Mg6CuSi [Amm2] by r²SCAN => colour CIELAB (L*) 87, colour CIELAB (a*) 3, colour CIELAB (b*) -5, colour CIELAB (C*) 6